Simulation summary

formula	symmetry	method	DOS near EF (about ±0.4 eV) [states/eV per atom]
Ag12Zn3Ga	#123	GGA-PBEsol	0.282